cesium vanadium telluride (CsVTe2) (#15) was studied in DFT-PBEsol, where its unit cell volume (16 atoms) equals 596.9 Å³.

Within DFT-r2SCAN, K3ReO2(CN)4 (#2) is found to have a unit cell volume of 268.1 Å³ and a number of atoms in the cell of 14.